YSc2In2N5 (Cmcm, No. 63)
functional: PET-OMAD-S (machine-learned potential)
bulk modulus K: 178 GPa